DFT results

Na$_3$LiZnTeO$_6$ [C2] / r²SCAN / rms displacement at 298 K (O, a) 0.079 Å / rms displacement at 298 K (O, b) 0.078 Å / rms displacement at 298 K (O, c) 0.079 Å